{"compound": "MgZrCu4", "space_group": "F-43m", "method": "r2SCAN+rVV10", "computed E_g [eV]": 0.00}
{"compound": "MnPd2O6", "space_group": "Pnnm", "method": "HSE06", "computed E_g [eV]": 1.34}